DFT results

compound & symmetry & measured & method & result \\
\hline
Ac2MnNiO6 & R-3 & - & r²SCAN+U & crystal density 9.07 g/cm^3; decomposition energy (negative if stable) -48 meV atom⁻¹ \\
LiAgF4 & I4/mcm & - & r²SCAN+rVV10 & crystal density 4.62 g/cm^3; decomposition energy (negative if stable) 29 meV atom⁻¹; cohesive energy 3.27 eV per atom \\
Heusler Ru2TaGa & Fm-3m & - & DFT (r2SCAN) & crystal density 12.94 g/cm^3; decomposition energy (negative if stable) -170 meV atom⁻¹; cohesive energy 6.48 eV per atom; total density of states (TDOS) at EF 0.016 per eV per atom \\
NiP2 & P21/c & NiP2 (C2/c): density 4.62 g/cm³ & DFT-PBE & crystal density 4.87 g/cm^3; decomposition energy (negative if stable) 2 meV atom⁻¹; cohesive energy 4.31 eV per atom; total density of states (TDOS) at EF 0.10 per eV per atom \\
tetragonal BiOCl & P4/nmm & density 7.5 g/cm³ (bismoclite) & DFT (r2SCAN) & crystal density 7.52 g/cm^3; decomposition energy (negative if stable) -98 meV atom⁻¹; cohesive energy 3.56 eV per atom \\
CaLaLiSe3 & Cmcm & - & r²SCAN+rVV10 & crystal density 4.48 g/cm^3; cohesive energy 4.77 eV per atom \\
CaPtO3 & Cmcm & - & DFT (r2SCAN) & crystal density 8.23 g/cm^3; decomposition energy (negative if stable) -16 meV atom⁻¹; cohesive energy 5.05 eV per atom \\
gamma-MnO2 & C2/m & MnO2 (phase not stated): cohesive energy 1299.1 kJ/mol (enthalpy of atomisation at 298 K); MnO2 (pyrolusite, P42/mnm): density 5.08 g/cm³ & DFT (r2SCAN) & crystal density 5.01 g/cm^3; decomposition energy (negative if stable) 7 meV atom⁻¹; cohesive energy 4.97 eV per atom \\
B2S2Se2W & P3m1 & - & rev-vdW-DF2 & crystal density 6.08 g/cm^3 \\
As2MoRu2Ti & P-4m2 & - & DFT (r2SCAN) & crystal density 8.21 g/cm^3; cohesive energy 5.28 eV per atom \\
YbC2 & I4/mmm & density 8.1 g/cm³ & DFT (r2SCAN) & crystal density 7.81 g/cm^3; cohesive energy 6.04 eV per atom; total density of states (TDOS) at EF 1.06 per eV per atom \\
Se4SrW & I41/a & - & DFT-PBEsol & crystal density 5.616 g/cm^3; mean distance to the closest neighbouring atom 2.463 Å; unit-cell parameter a 6.518 Å; c-axis lattice parameter 16.35 Å; first-shell ⟨d⟩ at the Se site 2.322 Å \\